{"compound": "C14H22Cd2N6O12", "space_group": "P-1", "method": "r2SCAN+rVV10", "hole mass 8° off [110] [m_0]": 12, "hole mass 7° off [1−10] [m_0]": 18}
{"compound": "low-pressure magnesium boronitride", "system": "Li_Mg center, 4f (1/3, 2/3, z) with z = 0.12, growth limit where the defect's ΔH_f is lowest", "method": "r2SCAN with HSE06 band edges", "remark": "further charges may be stable", "formation energy in the 0 charge state with the Fermi level at the valence band maximum [eV]": 1.36, "formation energy in the -1 charge state with the Fermi level at the valence band maximum [eV]": 2.50}